DFT results

- LaY4Rh5 (P4/mmm): r2SCAN E above hull 42 meV/atom, E_coh 5.58 eV/atom, density of states at the Fermi energy 0.45 per eV per atom, bare electronic specific heat coefficient γ 10.7 mJ/(mol K²), D_calc 8.17 g/cm^3
- Os₃Rb₂O₅Cl₇ (C2/c): r2SCAN E above hull 0.0 meV/atom, E_coh 4.14 eV/atom, density of states at the Fermi energy 0.10 per eV per atom, bare electronic specific heat coefficient γ 3.9 mJ/(mol K²), D_calc 4.93 g/cm^3, DFT+SOC formation energy -1.255 eV/atom
- 1T-tantalum disulphide (TaS2) (P-3m1): r2SCAN+rVV10 E above hull 23 meV/atom, E_coh 6.02 eV/atom, density of states at the Fermi energy 0.49 per eV per atom, bare electronic specific heat coefficient γ 3.45 mJ/(mol K²), D_calc 6.97 g/cm^3, DFT+SOC formation energy -1.181 eV/atom; vs experiment: Sommerfeld coefficient 1.401 mJ/(mol K²) (1T, powder, quenched; linear fit, large low-T deviation, may include impurity contribution, low-temperature heat capacity), density 7.1 g/cm³ (1s, pycnometry); TaS2 (hexagonal): formation enthalpy -354 kJ/mol (298 K); TaS2 (phase not stated): cohesive energy 5.87 eV per atom
- Cu₃Pd₄V₂ (C2/m): r2SCAN E above hull 30 meV/atom, E_coh 4.34 eV/atom, density of states at the Fermi energy 0.63 per eV per atom, bare electronic specific heat coefficient γ 13.41 mJ/(mol K²), D_calc 9.77 g/cm^3
- InV₄C₂S (P-6m2): r2SCAN E above hull 64 meV/atom, E_coh 5.57 eV/atom, density of states at the Fermi energy 0.71 per eV per atom, bare electronic specific heat coefficient γ 13.44 mJ/(mol K²), D_calc 6.37 g/cm^3
- Cu₃S₂ (Cm): r2SCAN E above hull 22 meV/atom, E_coh 3.76 eV/atom, density of states at the Fermi energy 0.49 per eV per atom, bare electronic specific heat coefficient γ 5.75 mJ/(mol K²), D_calc 5.27 g/cm^3
- Ga₂Pd₅YLa (P4/mmm): r2SCAN E above hull 73 meV/atom, E_coh 4.62 eV/atom, density of states at the Fermi energy 0.53 per eV per atom, bare electronic specific heat coefficient γ 11.25 mJ/(mol K²), D_calc 8.97 g/cm^3
- PdCr2Te4 (Fd-3m): r2SCAN+rVV10 E above hull 57 meV/atom, E_coh 3.51 eV/atom, density of states at the Fermi energy 0.45 per eV per atom, bare electronic specific heat coefficient γ 7.49 mJ/(mol K²), D_calc 6.76 g/cm^3, DFT+SOC formation energy -0.368 eV/atom
- Pt₉Zr₂Ge (P4/mmm): r2SCAN E above hull 56 meV/atom, E_coh 6.35 eV/atom, density of states at the Fermi energy 0.22 per eV per atom, bare electronic specific heat coefficient γ 6.4 mJ/(mol K²), D_calc 17.46 g/cm^3, DFT+SOC formation energy -0.780 eV/atom
- CaNiO3 (R-3c): r2SCAN+U E above hull 118 meV/atom, density of states at the Fermi energy 0.30 per eV per atom, bare electronic specific heat coefficient γ 3.60 mJ/(mol K²), D_calc 4.73 g/cm^3
- Au₂MgSr₂ (Immm): r2SCAN E above hull 38 meV/atom, E_coh 3.10 eV/atom, density of states at the Fermi energy 0.45 per eV per atom, bare electronic specific heat coefficient γ 5.30 mJ/(mol K²), D_calc 7.09 g/cm^3, DFT+SOC formation energy -0.672 eV/atom
- FeMn₂Si (Pmmm): r2SCAN E above hull 52 meV/atom, E_coh 4.17 eV/atom, density of states at the Fermi energy 0.47 per eV per atom, bare electronic specific heat coefficient γ 4.44 mJ/(mol K²), D_calc 6.63 g/cm^3
- SnAgBa (P6₃/mmc): r2SCAN E above hull 56 meV/atom, E_coh 3.25 eV/atom, density of states at the Fermi energy 1.01 per eV per atom, bare electronic specific heat coefficient γ 7.14 mJ/(mol K²), D_calc 6.12 g/cm^3, DFT+SOC formation energy -0.530 eV/atom
- Ag₂ScSb (P4/mmm): r2SCAN E above hull 165 meV/atom, E_coh 3.47 eV/atom, density of states at the Fermi energy 0.28 per eV per atom, bare electronic specific heat coefficient γ 2.64 mJ/(mol K²), D_calc 7.83 g/cm^3, DFT+SOC formation energy -0.394 eV/atom
- Y2MgAu (P4/mmm): r2SCAN E above hull 58 meV/atom, E_coh 3.86 eV/atom, density of states at the Fermi energy 0.79 per eV per atom, bare electronic specific heat coefficient γ 7.40 mJ/(mol K²), D_calc 6.61 g/cm^3, DFT+SOC formation energy -0.529 eV/atom
- NiSrBN (P4/nmm): r2SCAN E above hull 29 meV/atom, E_coh 5.19 eV/atom, density of states at the Fermi energy 0.08 per eV per atom, bare electronic specific heat coefficient γ 0.80 mJ/(mol K²), D_calc 5.40 g/cm^3